Calculated properties

PET-OMAD-S (machine-learned potential) gives GaAl₂PAs₂ [Imm2] a volume of the conventional unit cell (12 atoms) of 263.5 Å³ and a volume per atom of 21.96 Å³. DFT-r2SCAN predicts that ZnGa₂SiAs₂P₂ [Fmm2] has a unit cell volume of 665.4 Å³, a number of atoms in the cell of 32 and a volume per atom of 20.79 Å³. DFT-r2SCAN gives Fe3CoPd4 [C2/m] a conventional cell volume of 217.1 Å³ and a number of formula units Z of 2. PBE+U predicts that Gd₂Hf₂O₇ (gadolinium hafnate) [Fd-3m] has a volume of the conventional unit cell (Z = 8) of 1189 Å³ and a volume per atom of 13.51 Å³. DFT-PBEsol gives Li₆BiSb [P4/mmm] a conventional cell volume of 141.6 Å³ and a number of formula units Z of 1. MACE-MPA-0 (machine-learned potential) predicts that Cd₂SeS [P-4m2] has a volume of the unit cell of 112.8 Å³, a number of formula units Z of 1 and a volume per atom of 28.19 Å³. SevenNet-l3i5 (machine-learned potential) gives AsCu₃ [Pm-3m] a cell volume V of 52.70 Å³ and a number of formula units Z of 1. DFT-PBEsol predicts that LaAgTa2O7 [I-4m2] has a volume of the conventional unit cell (Z = 2) of 319.1 Å³. DFT-PBEsol gives FeIrMnGa [F-43m] a unit cell volume of 206.2 Å³ and a number of formula units Z of 4. r2SCAN+rVV10 predicts that C₆H₈AuCl₅N₄ [C2/c] has a unit cell volume (96 atoms) of 1300 Å³. DFT-PBEsol predicts that Rb (rubidium) [I4/mmm] has a unit cell volume of 173.2 Å³ and a number of atoms in the cell of 2. MS-PBEl predicts that scheelite-type barium molybdate has a unit cell volume (24 atoms) of 418.5 Å³. DFT-r2SCAN predicts that FeNiPt2 [P4/mmm] has a unit cell volume (Z = 1) of 54.08 Å³. DFT-r2SCAN predicts that LiAlSi₂As₄ [Pc] has a unit-cell volume of 348.0 Å³ and a number of atoms in the cell of 16. r2SCAN+U predicts that Ca₂VO₄ [I4₁/amd] has a conventional cell volume of 369.3 Å³ and a number of atoms in the cell of 28. DFT-r2SCAN predicts that Na3Hg2RhO6 [C2/m] has a unit cell volume (24 atoms) of 306.7 Å³. DFT-HSE06 predicts that LiVTe2 [P63/mmc] has a unit cell volume (8 atoms) of 168.5 Å³. DFT-PBE predicts that In₂GaAl₂Sb₅ [Imm2] has a unit cell volume of 650.8 Å³, a number of formula units Z of 2 and a volume per atom of 32.54 Å³. DFT-PBEsol gives VCo₃Al₂ [P4/mmm] a cell volume of 68.62 Å³ and a number of atoms in the cell of 6. DFT-r2SCAN predicts that lead-tin yellow type I (Pb₂SnO₄) [P4₂/mbc] has a unit cell volume (28 atoms) of 492.2 Å³ and a volume per atom of 17.58 Å³. BLYP gives MgCd₂SSe₂ [P3m1] a unit cell volume (6 atoms) of 138.7 Å³ and a volume per atom of 23.12 Å³. DFT-r2SCAN predicts that MoGa [R-3m] has a cell volume (hexagonal axes, Z = 3) of 92.46 Å³ and a volume per atom of 15.41 Å³. rVV10 gives LaPt [Cmcm] a unit cell volume of 210.7 Å³, a number of formula units Z of 4 and a volume per atom of 26.34 Å³. DFT-r2SCAN predicts that Sr₂Ca₃LaCu₂Zn₄Si₆ [C2/m] has a cell volume V (Z = 2) of 781.6 Å³.